First-principles data

K2MgCdSb2 (P-4m2) / r²SCAN+rVV10 shifted to the HSE06 gap / refractive index n (λ → ∞) 2.89 / high-frequency dielectric constant ε$_∞$ 8.37 / n(589 nm) 3.47 / Δn (long-wavelength limit) 0.162 / optical anisotropy Δn (589 nm) 0.299 / direct optical absorption onset E$_{onset}$ at 1 μm⁻¹ 1.24 eV
ZrAl$_3$ (101)/Mg$_2$V$_2$O$_7$ (001) stack / r²SCAN+rVV10 / d$_{min}$ (film–substrate) 1.76 Å / interface dipole Δ 0.411 eV
GeSi$_2$ (I$\bar{4}$m2), -1.2% strain applied along the [001] axis / DFT-PBEsol / theoretical min. direct gap 0.361 eV
GaRb$_3$Se$_3$ (C2/m) / r²SCAN+rVV10 shifted to the HSE06 gap / direct optical absorption onset E$_{onset}$ at 1 μm⁻¹ 3.36 eV / theoretical offset of the absorption onset above the band gap 0.29 eV / direct optical absorption onset E$_{onset}$ at 10 μm⁻¹ 3.84 eV / α$_{direct}$ at λ = 589 nm 0.00 per μm / limiting efficiency of a 0.5-micrometre-thick solar cell based on the direct absorption spectrum 1.8 %
FeCu$_3$Cs$_2$F$_{12}$ (C2/m) / r²SCAN+U / volume per atom 15.2 A^3/atom
Al$_2$SrSb$_2$ (R$\bar{3}$m), holes in the valence band / HSE06+SOC / S (600 K, doping 1e+18 cm⁻³) 96 μV/K / S (600 K, doping 1e+19 cm⁻³) 186 μV/K / S (600 K, doping 1e+20 cm⁻³) 71 μV/K
CdBiS$_2$Br (C2/m) / DFT-r2SCAN / specific heat capacity at constant volume c$_V$ (T = 298 K) 0.255 J/(g K)
monoclinic Al$_2$O$_3$ (100)/InGaAs$_2$ (001) [zincblende (100)] stack / r²SCAN+rVV10 / work of separation (WoS) 0.520 J/m^2 / d$_{min}$ (film–substrate) 2.09 Å / interface dipole Δ -0.793 eV
Mg$_2$GdEu (P4/mmm) / DFT-r2SCAN / ε$_2$ at 3 eV excluding the intraband (Drude) term 11 / ε$_2$ at 5 eV excluding the intraband (Drude) term 3.4
A-lanthanum oxide, oxygen divacancy / PBE0 / trap level E$_t$ − E$_v$ (-3/-4) 5.45 eV
AgCuTi (P6$_3$/mmc) / DFT-r2SCAN / density of electronic states g(E) within roughly 0.4 eV on either side of the Fermi level 0.712 states/eV per atom / Γ-point frequency of the computational cell's topmost phonon branch 219.6 cm^-1 / mixing enthalpy with respect to P6/mmm TiCu$_2$ and P6/mmm TiAg$_2$ 34.03 meV atom⁻¹
MoCuCsTe$_4$ (I$\bar{4}$), temperature: 300 / DFT-HSE06 / lattice thermal conductivity along the most conductive direction at room temperature from the Boltzmann transport equation with HSE06 1.01 W m-1 K-1 / directionally averaged lattice thermal conductivity κ$_L$ of the isotopically pure crystal at room temperature from the HSE06 phonon BTE 0.48 W m-1 K-1 / relative contribution of four-phonon processes to the scattering of heat-carrying modes at room temperature, from the Boltzmann transport equation with HSE06 24.2 % / MFP below which phonons contribute 50% of κ$_{lat}$ at room temperature (HSE06, BTE) 5.6 nm / a-axis lattice thermal conductivity at room temperature (BTE, HSE06) 0.21 W m-1 K-1 / HSE06 phonon thermal conductivity in the b direction at room temperature from Boltzmann transport theory 0.21 W m-1 K-1
Ni$_{12}$Sc$_2$P$_7$ (P$\bar{6}$) / DFT-r2SCAN / ρλ along the worst axis 59.5 ×10⁻¹⁶ Ω m²
NpNa$_2$S$_3$ (C2/m) / DFT-r2SCAN / m$_h$ at 4° to [100] 5.5 m_e
FeZnF$_4$ (Cmmm), (110) surface plane, F termination above Zn, from the bulk band edges / DFT-HSE06 / conduction band minimum below the vacuum level 3.57 eV
Al$_{15}$HfTb$_4$ (R$\bar{3}$m) / DFT-r2SCAN / N(E$_F$) 0.26 per eV per atom
Ti$_4$RbO$_8$ (Cm) / r²SCAN+U / convex hull distance ΔE$_{hull}$ 2 meV atom⁻¹ / mass per unit volume 4.29 g/cm^3
InAu$_2$Sb (R$\bar{3}$m) / DFT-r2SCAN / perceptual lightness L* 91 / a* 0.00 / CIELAB b* (+ yellow, − blue) 0.00 / CIELAB chroma 0.00
Pd$_3$Ca$_2$P$_4$ (I4/mmm) / DFT-r2SCAN / mean Bader atomic volume of calcium 13.2 Å^3 / mean Bader atomic volume of palladium 17.9 Å^3 / mean Bader atomic volume of phosphorus 20.8 Å^3
TaCeO$_4$Br (C2/m) / DFT-r2SCAN / convex hull distance ΔE$_{hull}$ 89 meV atom⁻¹ / crystal binding energy relative to isolated atoms 6.49 eV atom⁻¹ / mass per unit volume 6.01 g/cm^3 / formation energy with SOC -2.976 eV atom⁻¹
SrCa2FeH8 (P-3m1) / DFT-r2SCAN / 3d-projected electron count per Fe site in the occupied bands 7.2 / normalized first moment of the occupied Fe 3d projected density of states about the VBM -0.60 eV / 1s-projected electron count per H site in the occupied bands 1.5 / normalized first moment of the occupied H 1s projected density of states about the VBM -2.96 eV
BeMgS$_2$ (I$\bar{4}$2d), fluorine substituting for sulfur, optimal growth conditions for forming the defect / r²SCAN with HSE06 band edges / formation energy at the VBM for charge state +1 -1.42 eV / formation energy at the VBM for charge state -1 6.17 eV
Ag5(PO4)Te (P4/nmm), holes / r²SCAN+SOC (remark: The undoped crystal's own electrons and holes change the coefficient by 10 μV/K or more up to 10¹⁹ per cm³ at 900 K, and the second set's often at heavier doping and lower temperature too. Those values hang on the gap, and on giving electrons and holes the same relaxation time. r2SCAN usually makes a gap too narrow. HSE06 gives these bands a gap of 1.37 eV) / maximum PF/τ at room temperature 19 ×10¹⁰ W/(m K² s) / maximum PF/τ at 600 K 53 ×10¹⁰ W/(m K² s) / maximum PF/τ at 900 K 77 ×10¹⁰ W/(m K² s)
K3Dy2HoSe6 (C2/m) / r²SCAN+rVV10 (remark: 4f levels left out) / convex hull distance ΔE$_{hull}$ 0.0 meV atom⁻¹ / mass per unit volume 5.29 g/cm^3
LuCrRh6 (P4/mmm) / MS0 / formation energy -0.30 eV atom⁻¹
Al$_4$Pt$_3$IrLa$_2$ (P$\bar{4}$m2) / DFT-r2SCAN / N(E$_F$) with SOC 0.59 per eV per atom / E$_{coh}$ (SOC) 5.54 eV atom⁻¹
SnAl$_2$MgO$_6$ (P$\bar{3}$m1), P = 1.5 GPa / rev-vdW-DF2 / volume per atom 11.1 A^3/atom
MgHg2CdTe4 (I-42m), N on Te's site, in the growth that favours it most / r²SCAN+rVV10 with HSE06 band edges (remark: further charges may be stable) / formation energy with the Fermi level at midgap 3.44 eV
BiSc$_4$S$_2$ (Cmcm) / DFT-r2SCAN / S quadrupolar coupling magnitude 2.76 MHz / highest-frequency S NQR line 1.56 MHz
NiSi(100)/Si(111) junction with Y replacing Ni at the interface, impurity sheet density 1.3×10¹⁴ cm⁻² / DFT-r2SCAN (remark: another sort of site lies lower; the contact is strongly strained; a lone dopant may differ; an idealized interface; this method failed its lab check) / energy with respect to the main interfacial site when replacing Si in the silicon interior 2.47 eV / ΔE vs. main interface site (Ni site, NiSi atomic layer 1) 0.34 eV / solute energy relative to the main interface site (substituted for Si, second atomic layer on the NiSi side) -0.68 eV / energy of the impurity replacing Si in the third atomic layer of NiSi with respect to the main interface site -0.75 eV / energy of the Ni-site substitutional defect in the fourth atomic layer on the NiSi side, relative to the primary interface site 0.00 eV / energy at the Ni site in bulk NiSi relative to the main interface site 1.96 eV
Sc$_3$BiTe$_2$ (P$\bar{3}$m1) / r²SCAN+rVV10 / theoretical bandgap energy 0.00 eV
melt-quenched amorphous Si$_{0.3333}$O$_{0.6667}$, rhodium substituting for silicon, site-averaged / DFT-HSE06 (remark: this method missed its lab check; a learned potential made the glass; HSE06 spreads holes too much in silica) / E$_t$ − E$_V$, vertical transition +1 → 0 2.75 eV / energy separation from the vertical +1 → 0 level up to the conduction band edge 4.74 eV / E$_t$ − E$_V$, vertical transition 0 → +1 0.27 eV / energy separation from the vertical 0 → +1 level up to the conduction band edge 7.22 eV / E$_t$ − E$_V$, vertical transition 0 → -1 4.77 eV / energy separation from the vertical 0 → -1 level up to the conduction band edge 2.73 eV